Formula & Space group & Case & Theory & Remark & Result \\
\hline
CuAuAl2S4 & I-4 & - & MVS & - & hole mass (harmonic mean over directions) 1.227 m_e \\
MgAu6Zn8 & R-3 & - & DFT-r2SCAN & - & mean interband ε2 from 800 to 2500 nm 24 \\
SrRh & Pnma & - & DFT-r2SCAN & - & mean Bader charge (Sr) 1.28 e; mean Bader charge (Rh) -1.28 e \\
V4FeNi15 & P4/mmm & - & DFT-r2SCAN & - & resistivity times mean free path along worst axis 49.5 ×10⁻¹⁶ Ω m²; spin polarisation of current 26 % \\
monoclinic NiCo2Se4 & - & - & DFT-r2SCAN & - & largest spin moment within a sphere 0.93 μB \\
Tl2CuF4 & I4/mmm & - & r2SCAN shifted to the HSE06 gap & - & refractive index at 589 nm (across c) 1.81; refractive index at 589 nm (along c) 1.80 \\
Ca2SnS3 & Immm & - & DFT-r2SCAN & - & field gradient Vzz (Ca) 0.129 ×10²¹ V/m²; field gradient's asymmetry (Ca) 0.78; quadrupole coupling size (Ca) 0.127 MHz; highest NQR line (Ca) 0.026 MHz; field gradient Vzz (Sn) -5.72 ×10²¹ V/m²; field gradient's asymmetry (Sn) 0.03 \\
Cs2UBr6 & Fm-3m & - & r2SCAN+U & - & energy above hull 0.0 meV/atom; density 4.62 g/cm³ \\
Rb3Pt2O4 & Cmcm & - & DFT-r2SCAN & - & energy above hull 0.0 meV/atom; cohesive energy 3.96 eV/atom; density 6.61 g/cm³; formation energy with spin-orbit coupling -1.189 eV/atom \\
SnGe7Si4 & P3m1 & - & DFT-HSE06 & - & formation energy 0.08 eV/atom \\
Fe2NiB (110) surface & Pnma & - & DFT-r2SCAN & - & surface energy 2.58 J/m2 \\
monoclinic GaTe & C2/m & - & r2SCAN + SOC & - & undoped carriers of each sign (600 K) 2.5e+14 per cm³; undoped carriers of each sign (900 K) 3.5e+16 per cm³ \\
Gd6RuCl10 & P-1 & - & r2SCAN+rVV10 & - & largest spin moment within a sphere 7.06 μB \\
LaAuZnAs2 (11-20) surface & P3m1 & film thickness 8.6 Å & vdW-DF3-opt1 & doubtful: it includes the strain energy of another functional's geometry & surface energy 0.79 J/m2 \\
C8H18N3S3V & P21 & - & r2SCAN+rVV10 & - & bulk over shear modulus 1.83; longitudinal sound speed 3.72 km/s; transverse sound speed 2.09 km/s; mean sound speed 2.33 km/s; Debye temperature 328 K; minimum lattice thermal conductivity 0.98 W/(m K) \\
Y2ScAuN & P4/mmm & - & DFT-r2SCAN & - & unscreened plasma energy of free electrons 2.69 eV; least unscreened plasma energy over polarisations 1.83 eV; lowest plasmon 12.58 eV; sunlight absorbed by an opaque piece 55 %; daylight through a 10 nm film 31 %; width of hyperbolic range 0.00 eV \\
Ni4In & I4/m & - & DFT-r2SCAN & metallic, and in good metals electrons carry most of the heat & bulk over shear modulus 2.82; longitudinal sound speed 5.14 km/s; transverse sound speed 2.53 km/s; mean sound speed 2.84 km/s; Debye temperature 366 K; minimum lattice thermal conductivity 1.1 W/(m K) \\
Hf3SiO8 & P-43m & - & r2SCAN + SOC & - & valence spin splitting 0.00 meV; conduction spin splitting 7 meV \\
Mg2In3Ga4 & P-1 & - & DFT-r2SCAN & - & plasma frequency 6.12 eV; rms Fermi velocity 9.30 ×10⁵ m/s; resistivity times mean free path 13.0 ×10⁻¹⁶ Ω m²; lowest plasma frequency 4.97 eV; highest plasma frequency 6.99 eV; resistivity times mean free path along best axis 10.5 ×10⁻¹⁶ Ω m² \\
Sr2ZnGa3 & Cm & - & DFT-r2SCAN & - & mean Bader charge (Sr) 1.31 e; mean Bader charge (Zn) -0.47 e; mean Bader charge (Ga) -0.71 e \\
Rb2AuCdO & P21/m & - & r2SCAN+rVV10 & - & width of hyperbolic range 1.79 eV; mean interband ε2 from 800 to 2500 nm 1.8 \\
ordered In0.5Ga0.5N (001) surface & I-42d & terminated by half a layer of N, with InGa beneath & DFT-r2SCAN & - & filled surface states above valence top 0.30 eV; empty surface states below conduction bottom 0.17 eV; tensile surface stress averaged over directions 2.3 N/m \\
Sc4Cr2O9 & P-3c1 & temperature: 300 & DFT-r2SCAN & without scattering by spins & lattice thermal conductivity in its best direction at 300 K by the Boltzmann equation in r2SCAN 14.04 W/(m K); mean lattice thermal conductivity with one isotope of each element at 300 K by the Boltzmann equation in r2SCAN 13.78 W/(m K); lattice thermal conductivity along a at 300 K by the Boltzmann equation in r2SCAN 13.49 W/(m K); lattice thermal conductivity along b at 300 K by the Boltzmann equation in r2SCAN 13.49 W/(m K); lattice thermal conductivity along c at 300 K by the Boltzmann equation in r2SCAN 14.04 W/(m K) \\
PdAl5 & I4/mcm & - & DFT-r2SCAN & - & plasma frequency 4.21 eV; rms Fermi velocity 7.43 ×10⁵ m/s; resistivity times mean free path 21.6 ×10⁻¹⁶ Ω m²; lowest plasma frequency 3.50 eV; highest plasma frequency 5.36 eV; resistivity times mean free path along best axis 13.9 ×10⁻¹⁶ Ω m² \\
SiO2 & C2221 & substitutional nitrogen on the oxygen site (NO), 4b (0, 0.15, 0.25) & r2SCAN with HSE06 band edges & - & unpaired electrons (charge +1) 2; unpaired electrons (charge 0) 1; unpaired electrons (charge -1) 0.00 \\
R-3 CaSnF6(11-20) on Fm-3m PbS(100) & - & - & r2SCAN+rVV10 & - & work of separation 0.29 J/m²; shortest distance across 2.72 Å; interface dipole -0.50 eV \\
Ga5Al3N7As & P3m1 & - & DFT-PBEsol & - & calculated band gap 0.00 eV \\
Bi2TeS2 & R3m & positive charge carriers (holes) & HSE06 + SOC & - & Seebeck coefficient at 300 K (doping 1e+18 per cm³) 412 μV/K; Seebeck coefficient at 300 K (doping 1e+19 per cm³) 242 μV/K; Seebeck coefficient at 300 K (doping 1e+20 per cm³) 141 μV/K; Seebeck coefficient at 300 K (doping 1e+21 per cm³) 51 μV/K \\
SrCaGeO4 & Cmcm & - & DFT-PBEsol & - & electron effective mass 0.41 m_e \\
MnTiF6 & Fm-3m & -0.5% biaxial strain in the (111) plane & DFT-HSE06 & - & calculated band gap 3.57 eV \\
C2H6N10O2 & P-1 & ε_biax = +2% in the (001) plane, all other strains zero & HSE06+BSE & - & binding energy of the lowest direct exciton 1.745 eV; energy of the lowest bright exciton 3.385 eV; refractive index at 589 nm with excitons 1.874 \\
PbCuHgO4 & Imma & - & DFT-HSE06 & - & sizes of the largest moments within atomic spheres (Cu) 0.74 μB; sizes of the largest moments within atomic spheres (O) 0.12 μB \\